Calculations on the junction between In0.625Al0.375As and In0.5625Al0.4375As0.75Sb0.25, strained to In0.5Ga0.5As (001) with HSE06 + spin-orbit coupling yield a conduction band lineup (In0.5625Al0.4375As0.75Sb0.25 measured from In0.625Al0.375As) of 0.142 eV, a valence band lineup (In0.625Al0.375As measured from In0.5625Al0.4375As0.75Sb0.25) of -0.308 eV, a calculated bandgap of In0.625Al0.375As of 1.154 eV and a calculated bandgap of In0.5625Al0.4375As0.75Sb0.25 of 0.988 eV.

Calculations on F3 Li3 Mo1 O3 (R3) (+2% biaxial strain parallel to (0001), zero out-of-plane strain) with DFT-PBEsol (remark: without LO-TO splitting) yield a highest-frequency Γ mode without LO–TO splitting of 907 cm-1.

With r2SCAN+rVV10 shifted to the HSE06 gap, we obtain for Ag1 Fr1 Pu1 S3 (Cmcm) a zero-frequency electronic refractive index of 2.59, a high-frequency dielectric constant ε∞ of 6.69, a refractive index at 589 nm of 3.12, a long-wavelength birefringence of 0.549, a birefringence (λ = 589 nm) of 1.622 and an energy at which direct absorption first reaches 1 per micrometre of 1.61 eV.

Calculations on BaV8O16 (P-1) with DFT (r2SCAN) yield a net magnetization of 0.41 T and a spin polarization at the Fermi level of 100 %.

Calculations on Ag1 Fe1 Pt2 (P4/mmm) with DFT (LDA) yield a mean atomic volume of 14.1 Å³/atom.

With DFT (r2SCAN), we obtain for La2MgIn8 (P4/mmm) a plasma frequency of 4.83 eV, a root-mean-square Fermi velocity of 7.26 ×10⁵ m/s, a resistivity–mean free path product (ρλ) of 16.6 ×10⁻¹⁶ Ω m², a minimum unscreened plasma frequency of 4.70 eV, a plasma frequency along the direction where it is highest of 4.89 eV and a ρλ product along the best axis of 16.6 ×10⁻¹⁶ Ω m².

With r2SCAN and r2SCAN+rVV10, we obtain for I4 In1 Li1 O12 (P-1) a total (electronic + ionic) dielectric constant of 11.1.

With hybrid DFT (HSE06), we obtain for a (0 1 0)-oriented surface of Ag1 Cu1 Ni1 Sn1 (Ama2) (8.9 Å thick) a vacuum work function of 4.40 eV.

Calculations on Cs3TlU2Se6 (C2/m) with r2SCAN+rVV10 yield a mean atomic volume of 34.6 Å³/atom.

Calculations on Cd1 F8 Hg2 Pb1 (I-4m2) with r2SCAN shifted to the HSE06 gap yield an energy at which direct absorption first reaches 1 per micrometre of 4.23 eV, a calculated excess of the optical onset over the energy gap of 0.84 eV, an energy at which direct absorption first reaches 10 per micrometre of 4.23 eV, a linear absorption coefficient (direct transitions, 589 nm) of 0.00 per μm and a maximum theoretical PV efficiency for a 0.5-micrometer-thick absorber (direct absorption only) of 0.0 %.

With r2SCAN+rVV10, we obtain for C5H4CoNO3P (P21/c) an average cobalt spin moment with its induced spin polarisation included of 3 μ_B.

Calculations on trigonal CaZn2As2(0001)/cubic GaAs(111)B with r2SCAN+rVV10 with HSE06 band edges yield a valence band lineup (CaZn2As2 measured from GaAs) of 0.79 eV and a conduction band lineup (CaZn2As2 measured from GaAs) of 0.70 eV.